Simulation summary

* two-layer PdTeI₂ slab: r²SCAN+rVV10 (remark: this method failed a lab check: normal stiffness) interlayer normal stiffness 36.2 GPa/nm
* two-layer NbPdTe₅ slab: r²SCAN+rVV10 interlayer normal stiffness 48.7 GPa/nm, in-plane interlayer spring constant per unit area (k∥) 11.1 GPa/nm, interlayer distance between facing atomic planes 2.318 Å
* bilayer SrCl2(H2O)2: r²SCAN+rVV10 (remark: this method failed a lab check: normal stiffness) interlayer normal stiffness 94.8 GPa/nm
* two-layer NbS₃ slab: r²SCAN+rVV10 interlayer normal stiffness 60.0 GPa/nm, in-plane interlayer spring constant per unit area (k∥) 18.9 GPa/nm, interlayer distance between facing atomic planes 2.857 Å
* bilayer VOF3: r²SCAN+rVV10 (remark: this method failed a lab check: normal stiffness) interlayer normal stiffness 57.2 GPa/nm
* bilayer CuC6N6H4O2: r²SCAN+rVV10 (remark: this method failed a lab check: normal stiffness) interlayer normal stiffness 70.7 GPa/nm
* bilayer Sb: r²SCAN+rVV10 (remark: this method failed a lab check: normal stiffness) interlayer normal stiffness 74.5 GPa/nm